Simulation summary

[r2SCAN+rVV10] C16H40CuN14 (space group No. 87): elastic constant (C16) = 1.3 GPa
[r2SCAN+U+rVV10] VSe2F5 (space group No. 2): elastic constant (C24) = 11.4 GPa, elastic constant (C25) = 0.0 GPa, elastic constant (C26) = -0.6 GPa, elastic constant (C34) = 1.3 GPa, elastic constant (C35) = -0.1 GPa, elastic constant (C36) = -0.2 GPa
[r2SCAN] LaNiPtAl5 (space group No. 44): elastic constant (C44) = 54.4 GPa, elastic constant (C55) = 63.6 GPa, elastic constant (C66) = 83.6 GPa
[r2SCAN] ZrMn6Ge6 (space group P6/mmm): elastic constant (C11) = 293 GPa, elastic constant (C12) = 66.7 GPa, elastic constant (C13) = 61.9 GPa, elastic constant (C33) = 334 GPa, elastic constant (C44) = 82.4 GPa
[r2SCAN] SrPtGe2Si (space group No. 107): elastic constant (C11) = 143 GPa, elastic constant (C12) = 62.7 GPa, elastic constant (C13) = 72.2 GPa, elastic constant (C33) = 153 GPa, elastic constant (C44) = 51.8 GPa, elastic constant (C66) = 42.5 GPa
[r2SCAN] CaZn2Al3 (space group No. 191): elastic constant (C11) = 109 GPa, elastic constant (C12) = 42.9 GPa, elastic constant (C13) = 43.8 GPa, elastic constant (C33) = 144 GPa, elastic constant (C44) = 26.2 GPa
[r2SCAN] MgIrSi (space group No. 62): elastic constant (C11) = 244 GPa, elastic constant (C12) = 76.7 GPa, elastic constant (C13) = 108 GPa, elastic constant (C22) = 275 GPa, elastic constant (C23) = 142 GPa, elastic constant (C33) = 289 GPa
[r2SCAN] LuNi2Ge2 (space group I4/mmm): elastic constant (C11) = 210 GPa, elastic constant (C12) = 74.9 GPa, elastic constant (C13) = 109 GPa, elastic constant (C33) = 213 GPa, elastic constant (C44) = 54.9 GPa, elastic constant (C66) = 36.6 GPa
[r2SCAN] LaNiAgGe2 (space group No. 119): elastic constant (C11) = 165 GPa, elastic constant (C12) = 61.2 GPa, elastic constant (C13) = 78.9 GPa, elastic constant (C33) = 153 GPa, elastic constant (C44) = 55.6 GPa, elastic constant (C66) = 43.5 GPa
[r2SCAN] La2Rh2Pd4B (space group P4/mmm): elastic constant (C11) = 226 GPa, elastic constant (C12) = 101 GPa, elastic constant (C13) = 104 GPa, elastic constant (C33) = 196 GPa, elastic constant (C44) = 46.6 GPa, elastic constant (C66) = 55.4 GPa
[r2SCAN] V15Au (space group No. 47): elastic constant (C11) = 288 GPa, elastic constant (C12) = 152 GPa, elastic constant (C13) = 144 GPa, elastic constant (C22) = 284 GPa, elastic constant (C23) = 146 GPa, elastic constant (C33) = 293 GPa
[r2SCAN+U] La3MnO6 (space group No. 36): elastic constant (C44) = 36.4 GPa, elastic constant (C55) = 45.5 GPa, elastic constant (C66) = 33.0 GPa
[r2SCAN] ordered Hf0.5Zr0.5N (space group No. 194): elastic constant (C11) = 529 GPa, elastic constant (C12) = 132 GPa, elastic constant (C13) = 138 GPa, elastic constant (C33) = 493 GPa, elastic constant (C44) = 183 GPa
[r2SCAN] Ca2AlTiSi2O9F (space group P1): elastic constant (C45) = 19.8 GPa, elastic constant (C46) = 13.0 GPa, elastic constant (C56) = 15.0 GPa
[r2SCAN+rVV10] Nb2Te (space group No. 129): elastic constant (C11) = 205 GPa, elastic constant (C12) = 85.3 GPa, elastic constant (C13) = 27.5 GPa, elastic constant (C33) = 73.5 GPa, elastic constant (C44) = 16.3 GPa, elastic constant (C66) = 73.1 GPa
[r2SCAN] Ca4Zn2In (space group No. 166): elastic constant (C11) = 49.6 GPa, elastic constant (C12) = 26.0 GPa, elastic constant (C13) = 10.9 GPa, elastic constant (C33) = 52.5 GPa, elastic constant (C44) = 16.4 GPa, elastic constant (C14) = -3.6 GPa